First-principles data

## tetragonal CuIn$_2$Se$_4$ in I$\bar{4}$, No. 82
linear response in r2SCAN results
λ$_{ep}$ (r2SCAN): 0.36